Computed values

* Ba<sub>2</sub>NdSbO<sub>6</sub> in Fm-3m: r2SCAN (remark: has imaginary modes) most negative phonon frequency -96 cm⁻¹, upper limit of the phonon spectrum 764 cm⁻¹
* NiAs-type MoN in P6<sub>3</sub>/mmc: r2SCAN (remark: has imaginary modes) most negative phonon frequency -225 cm⁻¹, upper limit of the phonon spectrum 610 cm⁻¹
* cubic cesium terbium fluoride Cs₃TbF₆ in Fm3̄m: r2SCAN (remark: has imaginary modes) most negative phonon frequency -88 cm⁻¹, upper limit of the phonon spectrum 500 cm⁻¹
* YBi<sub>2</sub>O<sub>4</sub>F in P4/mmm: r2SCAN (remark: has imaginary modes) most negative phonon frequency -84 cm⁻¹, upper limit of the phonon spectrum 617 cm⁻¹, maximum longitudinal phonon frequency at the Gamma point 581 cm⁻¹